Computed values

Formula  Symmetry  Functional  Remark  Result
C10H10B2N4  P2_1/m  r²SCAN+rVV10 shifted to the HSE06 gap  -  absorption threshold for vertical transitions at α = 1 μm⁻¹ 5.23 eV; calculated blueshift of the absorption onset from the bandgap 0.04 eV; absorption threshold for vertical transitions at α = 10 μm⁻¹ 5.32 eV; α at 589 nm (direct transitions only) 0.00 per μm; ideal solar cell efficiency for a 0.5 μm thick absorber with direct absorption only 0.0 %
RbCrP2O7  P2_1/c  r²SCAN+U shifted to the HSE06 gap  -  absorption threshold for vertical transitions at α = 1 μm⁻¹ 5.07 eV; calculated blueshift of the absorption onset from the bandgap 0.04 eV; absorption threshold for vertical transitions at α = 10 μm⁻¹ 6.29 eV; α at 589 nm (direct transitions only) 0.00 per μm; ideal solar cell efficiency for a 0.5 μm thick absorber with direct absorption only 0.0 %
KBPO4F  Cc  r²SCAN shifted to the HSE06 gap  -  absorption threshold for vertical transitions at α = 1 μm⁻¹ 8.80 eV; calculated blueshift of the absorption onset from the bandgap 0.57 eV; absorption threshold for vertical transitions at α = 10 μm⁻¹ 9.94 eV; α at 589 nm (direct transitions only) 0.00 per μm; ideal solar cell efficiency for a 0.5 μm thick absorber with direct absorption only 0.0 %
C17H17N3O2  Pc  r²SCAN+rVV10 shifted to the HSE06 gap  -  absorption threshold for vertical transitions at α = 1 μm⁻¹ 3.15 eV; calculated blueshift of the absorption onset from the bandgap 0.04 eV; absorption threshold for vertical transitions at α = 10 μm⁻¹ 3.45 eV; α at 589 nm (direct transitions only) 0.00 per μm; ideal solar cell efficiency for a 0.5 μm thick absorber with direct absorption only 3.0 %
AgAl2OCl5  Pbca  r²SCAN shifted to the HSE06 gap  -  absorption threshold for vertical transitions at α = 1 μm⁻¹ 5.67 eV; calculated blueshift of the absorption onset from the bandgap 0.69 eV; absorption threshold for vertical transitions at α = 10 μm⁻¹ 6.72 eV; α at 589 nm (direct transitions only) 0.00 per μm; ideal solar cell efficiency for a 0.5 μm thick absorber with direct absorption only 0.0 %
Cs2PtO2  I4/mmm  r²SCAN+rVV10 shifted to the HSE06 gap  -  absorption threshold for vertical transitions at α = 1 μm⁻¹ 2.94 eV; calculated blueshift of the absorption onset from the bandgap 0.00 eV; α at 589 nm (direct transitions only) 0.00 per μm; ideal solar cell efficiency for a 0.5 μm thick absorber with direct absorption only 2.0 %
Rb3Cr(O2)4  I-42m  r²SCAN shifted to the HSE06 gap  -  absorption threshold for vertical transitions at α = 1 μm⁻¹ 3.98 eV; calculated blueshift of the absorption onset from the bandgap 0.03 eV; absorption threshold for vertical transitions at α = 10 μm⁻¹ 4.29 eV; α at 589 nm (direct transitions only) 0.00 per μm; ideal solar cell efficiency for a 0.5 μm thick absorber with direct absorption only 0.0 %
K3I2Br  Immm  r²SCAN+rVV10 shifted to the HSE06 gap  -  absorption threshold for vertical transitions at α = 1 μm⁻¹ 5.10 eV; calculated blueshift of the absorption onset from the bandgap 0.09 eV; absorption threshold for vertical transitions at α = 10 μm⁻¹ 6.03 eV; α at 589 nm (direct transitions only) 0.00 per μm; ideal solar cell efficiency for a 0.5 μm thick absorber with direct absorption only 0.0 %
CaCoTeO5  C2/c  r²SCAN+U shifted to the HSE06 gap  -  absorption threshold for vertical transitions at α = 1 μm⁻¹ 3.56 eV; calculated blueshift of the absorption onset from the bandgap 0.83 eV; absorption threshold for vertical transitions at α = 10 μm⁻¹ 4.36 eV; α at 589 nm (direct transitions only) 0.00 per μm; ideal solar cell efficiency for a 0.5 μm thick absorber with direct absorption only 1.6 %
ZnNiF6  R-3  r²SCAN+U shifted to the HSE06 gap  -  absorption threshold for vertical transitions at α = 1 μm⁻¹ 3.72 eV; calculated blueshift of the absorption onset from the bandgap 0.03 eV; absorption threshold for vertical transitions at α = 10 μm⁻¹ 3.83 eV; α at 589 nm (direct transitions only) 0.00 per μm; ideal solar cell efficiency for a 0.5 μm thick absorber with direct absorption only 0.5 %
C9H12OS5  P-1  r²SCAN+rVV10 shifted to the HSE06 gap  -  absorption threshold for vertical transitions at α = 1 μm⁻¹ 3.01 eV; calculated blueshift of the absorption onset from the bandgap 0.05 eV; absorption threshold for vertical transitions at α = 10 μm⁻¹ 3.25 eV; α at 589 nm (direct transitions only) 0.00 per μm; ideal solar cell efficiency for a 0.5 μm thick absorber with direct absorption only 4.4 %
Cs4SrH6  R-3c  r²SCAN+rVV10 shifted to the HSE06 gap  -  absorption threshold for vertical transitions at α = 1 μm⁻¹ 4.03 eV; calculated blueshift of the absorption onset from the bandgap 0.05 eV; absorption threshold for vertical transitions at α = 10 μm⁻¹ 4.27 eV; α at 589 nm (direct transitions only) 0.00 per μm; ideal solar cell efficiency for a 0.5 μm thick absorber with direct absorption only 0.0 %
monoclinic TmO(OH)  -  r²SCAN shifted to the HSE06 gap  4f levels left out  absorption threshold for vertical transitions at α = 1 μm⁻¹ 6.30 eV; calculated blueshift of the absorption onset from the bandgap 0.52 eV; absorption threshold for vertical transitions at α = 10 μm⁻¹ 6.77 eV; α at 589 nm (direct transitions only) 0.00 per μm; ideal solar cell efficiency for a 0.5 μm thick absorber with direct absorption only 0.0 %
K2CeAs2O6  P-3m1  r²SCAN shifted to the HSE06 gap  -  absorption threshold for vertical transitions at α = 1 μm⁻¹ 3.24 eV; calculated blueshift of the absorption onset from the bandgap 0.21 eV; absorption threshold for vertical transitions at α = 10 μm⁻¹ 3.40 eV; α at 589 nm (direct transitions only) 0.00 per μm; ideal solar cell efficiency for a 0.5 μm thick absorber with direct absorption only 2.5 %
C7H6FNS  P-1  r²SCAN+rVV10 shifted to the HSE06 gap  -  absorption threshold for vertical transitions at α = 1 μm⁻¹ 3.27 eV; calculated blueshift of the absorption onset from the bandgap 0.37 eV; absorption threshold for vertical transitions at α = 10 μm⁻¹ 3.59 eV; α at 589 nm (direct transitions only) 0.00 per μm; ideal solar cell efficiency for a 0.5 μm thick absorber with direct absorption only 2.2 %
C12H15N5O8  P-1  r²SCAN+rVV10 shifted to the HSE06 gap  -  absorption threshold for vertical transitions at α = 1 μm⁻¹ 3.98 eV; calculated blueshift of the absorption onset from the bandgap 0.07 eV; absorption threshold for vertical transitions at α = 10 μm⁻¹ 4.01 eV; α at 589 nm (direct transitions only) 0.00 per μm; ideal solar cell efficiency for a 0.5 μm thick absorber with direct absorption only 0.0 %